First-principles data

With r2SCAN, we obtain for YBO<sub>2</sub>Te [Cmc2<sub>1</sub>] (at 300 K) an isochoric heat capacity of 1.38 MJ/(m³ K). With r²SCAN+U, we obtain for KV(SO<sub>4</sub>)<sub>2</sub> [C2/m] (at 300 K) an isochoric heat capacity of 1.97 MJ/(m³ K). Calculations on CuF<sub>3</sub> [Im-3] (at 600 K) with r2SCAN yield an isochoric heat capacity of 3.36 MJ/(m³ K) and a cubic forces at classical thermal displacements percent of harmonic of 27. With r2SCAN, we obtain for TiSnO<sub>4</sub> [I4<sub>1</sub>md] (at 300 K) an isochoric heat capacity of 2.75 MJ/(m³ K) and a cubic forces at classical thermal displacements percent of harmonic of 14. Calculations on SrO<sub>3</sub> [Aea2] (at 300 K) with r2SCAN yield an isochoric heat capacity of 2.30 MJ/(m³ K). With r²SCAN+rVV10, we obtain for C<sub>4</sub>H<sub>4</sub>Li<sub>2</sub>O<sub>6</sub> [Cc] (at 300 K) an isochoric heat capacity of 2.14 MJ/(m³ K). With r2SCAN, we obtain for ZnH<sub>2</sub>Se<sub>2</sub>O<sub>8</sub> [P2<sub>1</sub>/c] (at 300 K) an isochoric heat capacity of 2.22 MJ/(m³ K). Calculations on Sr<sub>2</sub>CrO<sub>4</sub>Cl [Pbcm] (at 600 K) with r²SCAN+U yield an isochoric heat capacity of 2.23 MJ/(m³ K).